Computed values

CdZnMg$_{4}$O$_{6}$ in Pm, No. 6 / GGA-PBEsol / cell volume (Z = 1): 120.7 Å³
ZnMg$_{3}$Ca$_{2}$ in R$\bar{3}$m, No. 166 / PET-OMAD-S (machine-learned potential) / cell volume (hexagonal axes): 455.1 Å³ / number of formula units Z: 3
GeSi$_{2}$ in I$\bar{4}$m2, No. 119 / Tersoff (force field) / cell volume (Z = 4): 250.2 Å³
B4 MgO / r²SCAN / cell volume (4 atoms): 46.90 Å³
ordered Al$_{0.25}$Sc$_{0.25}$In$_{0.5}$N in R3m, No. 160 / vdW-DF-cx / cell volume (hexagonal axes, 24 atoms): 273.7 Å³
Ir$_{9}$Rh$_{3}$Fe$_{4}$ in P4/mmm, No. 123 / r²SCAN / cell volume: 218.4 Å³ / number of formula units Z: 1
ZnMn$_{3}$C in Pm$\bar{3}$m, No. 221 / HSE / cell volume (Z = 1): 67.26 Å³ / volume per atom: 13.45 Å³
Ir$_{4}$Ta$_{11}$ in P4$_{2}$/mnm, No. 136 / GGA-PBEsol / cell volume: 501.0 Å³ / number of formula units Z: 2
Au$_{3}$Nb$_{3}$Ti$_{3}$Mn$_{2}$Zr in Cmm2, No. 35 / GGA-PBEsol / cell volume (Z = 2): 392.5 Å³
ReO3-type HfCaF$_{6}$ / r²SCAN / cell volume: 615.4 Å³ / number of atoms in the cell: 32 / volume per atom: 19.23 Å³
Ga$_{3}$Li in Pm$\bar{3}$m, No. 221 / SCAN / cell volume: 63.79 Å³ / number of formula units Z: 1 / volume per atom: 15.95 Å³
Sr$_{4}$PBiO in I4mm, No. 107 / r²SCAN / cell volume (Z = 2): 411.8 Å³ / volume per atom: 29.42 Å³
Bi$_{2}$ZnAlCu$_{12}$ in P$\bar{6}$m2, No. 187 / PET-MAD-S 1.6 (machine-learned potential) / cell volume (16 atoms): 223.4 Å³
SrCl$_{2}$ in P$\bar{3}$m1, No. 164 / rev-vdW-DF2 / cell volume (Z = 1): 94.86 Å³ / volume per atom: 31.62 Å³
NbOClBr$_{2}$ in C2, No. 5 / SevenNet-l3i5+D3(BJ) (machine-learned potential) / cell volume (20 atoms): 503.3 Å³
AlGa$_{2}$Sb$_{3}$ in I$\bar{4}$m2, No. 119 / RPBE / cell volume (12 atoms): 371.1 Å³
SnCd$_{3}$ in Pm$\bar{3}$m, No. 221 / MS-B86bl / cell volume (4 atoms): 93.61 Å³ / volume per atom: 23.40 Å³
ramsdellite TiO$_{2}$ / GGA-PBE / cell volume (Z = 4): 141.1 Å³ / volume per atom: 11.75 Å³
MgPt$_{2}$CaSr in Imm2, No. 44 / GGA-PBEsol / cell volume: 227.7 Å³ / number of formula units Z: 2
InAgS$_{2}$ in C2/m, No. 12 / GGA-PBEsol / cell volume (8 atoms): 153.3 Å³
Cu$_{2}$Nb in Immm, No. 71 / SCAN / cell volume: 82.27 Å³ / number of formula units Z: 2
Cu$_{2}$Ag$_{7}$ in C2/m, No. 12 / GGA-PBEsol / cell volume: 278.9 Å³ / number of formula units Z: 2
Mo$_{4}$Ta$_{5}$Hf in P4/mmm, No. 123 / r²SCAN+rVV10 / cell volume: 171.6 Å³ / number of formula units Z: 1
gamma′-AlPt$_{3}$ / MEAM (force field) / cell volume: 57.93 Å³ / number of formula units Z: 1
SnAlSr in P3m1, No. 156 / r²SCAN / cell volume (3 atoms): 87.99 Å³ / volume per atom: 29.33 Å³
Zn$_{3}$PtSc$_{3}$Si$_{2}$ in P$\bar{6}$2m, No. 189 / r²SCAN / cell volume (Z = 1): 151.3 Å³ / volume per atom: 16.81 Å³
AlNaSi in P4/nmm, No. 129 / r²SCAN / cell volume: 123.6 Å³ / number of formula units Z: 2 / volume per atom: 20.60 Å³
WS$_{3}$ in P2$_{1}$/c, No. 14 / GGA-PBEsol / cell volume (Z = 8): 770.1 Å³ / volume per atom: 24.07 Å³
Cu8As in Cmcm / r²SCAN / cell volume: 432.7 Å³ / number of atoms in the cell: 36 / volume per atom: 12.02 Å³
In$_{4}$Ag$_{2}$Au in P$\bar{1}$, No. 2 / MACE-MPA-0 (machine-learned potential) / cell volume (Z = 1): 164.0 Å³
CuAsSe$_{4}$ in I$\bar{4}$, No. 82 / GGA-PBEsol / cell volume (Z = 2): 288.4 Å³
rhombohedral Co$_{17}$Y$_{2}$ / r²SCAN / cell volume (hexagonal axes, 57 atoms): 716.5 Å³ / volume per atom: 12.57 Å³